{"formula": "Mg₂ZnS₃", "sg": "P3̄m1", "xc": "DFT (PBEsol)", "cell volume (Z = 1) [Å³]": 101.1}
{"formula": "Ta₈W₄AsS₂₃", "sg": "Cm", "xc": "DFT (r2SCAN)", "cell volume (72 atoms) [Å³]": 1434}
{"formula": "RbZnAs", "sg": "P6₃/mmc", "xc": "DFT (LDA)", "cell volume [Å³]": 158.4, "number of formula units Z": 2}
{"formula": "Pd₂Cd₂Al", "sg": "I4/mmm", "xc": "DFT (r2SCAN)", "cell volume [Å³]": 166.5, "number of atoms in the cell": 10}
{"formula": "antimony telluride", "sg": "R3̄m", "xc": "DFT (LDA)", "cell volume (hexagonal axes, Z = 3) [Å³]": 470.4}
{"formula": "CsLu₂CuTeSe₃", "sg": "Cmcm", "xc": "r2SCAN+rVV10", "cell volume (Z = 4) [Å³]": 873.9}
{"formula": "PuHfF₇", "sg": "P2₁", "xc": "DFT (r2SCAN)", "cell volume [Å³]": 301.1, "number of formula units Z": 2}
{"formula": "Li₂CdO₂", "sg": "P3̄m1", "xc": "hybrid DFT (HSE06)", "cell volume [Å³]": 50.40, "number of atoms in the cell": 5}
{"formula": "MgIn₇", "sg": "Fm3̄m", "xc": "DFT (r2SCAN)", "cell volume (Z = 4) [Å³]": 808.2}
{"formula": "In₃Al₄NAs₆", "sg": "R3m", "xc": "DFT (PBEsol)", "cell volume (hexagonal axes, 42 atoms) [Å³]": 975.7}
{"formula": "SbAs", "sg": "Pnma", "xc": "r2SCAN+rVV10", "cell volume (8 atoms) [Å³]": 218.2}
{"formula": "La2Sc2InN5", "sg": "R3m", "xc": "DFT (PBEsol)", "cell volume (hexagonal axes, 30 atoms) [Å³]": 420.4}
{"formula": "Ge₇SiC₄", "sg": "P3m1", "xc": "DFT (r2SCAN)", "cell volume [Å³]": 181.0, "number of atoms in the cell": 12}
{"formula": "Ca₂LaInSeS₃", "sg": "Pm", "xc": "DFT (r2SCAN)", "cell volume [Å³]": 210.7, "number of atoms in the cell": 8}
{"formula": "Ti₃GaC₂ MAX phase", "xc": "PET-MAD-S 1.6 (machine-learned potential)", "cell volume [Å³]": 150.9, "number of atoms in the cell": 12}
{"formula": "HgAl2S4", "sg": "I-4", "xc": "DFT (PBE)", "cell volume [Å³]": 328.2, "number of formula units Z": 2}
{"formula": "Al₂Hf₂O₇", "sg": "C2/m", "xc": "MACE-MPA-0 (machine-learned potential)", "cell volume [Å³]": 280.2, "number of atoms in the cell": 22}
{"formula": "Ba₂Sr₂AsSbBr₂", "sg": "P2/m", "xc": "DFT (r2SCAN)", "cell volume [Å³]": 307.7, "number of atoms in the cell": 8}
{"formula": "Cu₂ScGaSe₄", "sg": "I4̄2m", "xc": "DFT (PBEsol)", "cell volume (16 atoms) [Å³]": 359.2, "volume per atom [Å³]": 22.45}
{"formula": "monoclinic arsenic triselenide", "xc": "r2SCAN+D4", "cell volume (Z = 4) [Å³]": 531.6, "volume per atom [Å³]": 26.58}
{"formula": "MgBe5S2Te4", "sg": "P3m1", "xc": "r2SCAN+SOC", "cell volume (12 atoms) [Å³]": 256.8}
{"formula": "BaPbSi2O6", "sg": "Cmcm", "xc": "DFT (r2SCAN)", "cell volume (Z = 4) [Å³]": 626.8}
{"formula": "CaZrTeO₆", "sg": "P312", "xc": "optPBE-vdW", "cell volume [Å³]": 127.0, "number of formula units Z": 1}
{"formula": "LiSrCuCl₅F", "sg": "P1", "xc": "DFT (r2SCAN)", "cell volume (Z = 1) [Å³]": 192.6}
{"formula": "TiMo2", "sg": "Fmmm", "xc": "DFT (r2SCAN)", "cell volume [Å³]": 189.4, "number of formula units Z": 4}
{"formula": "PbHgSTe", "sg": "Pmm2", "xc": "r2SCAN+SOC", "cell volume [Å³]": 282.6, "number of atoms in the cell": 8, "volume per atom [Å³]": 35.32}
{"formula": "Ga₅AlSb₆", "sg": "P31m", "xc": "DFT (PBEsol)", "cell volume (Z = 1) [Å³]": 342.4}
{"formula": "cadmium sulfide", "sg": "P3₁21", "xc": "DFT (PBEsol)", "remark": "doubtful: the cell's symmetry or starting geometry may have kept it from a lower structure", "cell volume [Å³]": 131.2, "number of atoms in the cell": 6}
{"formula": "MgTaPt2", "sg": "P4/mmm", "xc": "DFT (LDA)", "cell volume [Å³]": 61.10, "number of atoms in the cell": 4, "volume per atom [Å³]": 15.28}
{"formula": "Cs₃KV₄N₈", "sg": "P4̄m2", "xc": "MACE-MPA-0 (machine-learned potential)", "cell volume [Å³]": 293.0, "number of formula units Z": 1, "volume per atom [Å³]": 18.31}
{"formula": "CaIrGa₃", "sg": "I4mm", "xc": "DFT (PBEsol)", "cell volume (10 atoms) [Å³]": 189.6}
{"formula": "Rh₃CuAl₄", "sg": "P4/mmm", "xc": "optPBE-vdW", "cell volume [Å³]": 108.6, "number of atoms in the cell": 8}